DFT results

formula & functional & work of separation [J/m²] & shortest distance across [Å] & contact potential [eV] \\
\hline
ZrC(100) (Fm-3m) deposited on Pt5Se4(001) (P21/c) & r²SCAN+rVV10 & 1.50 & 2.11 & -1.19 \\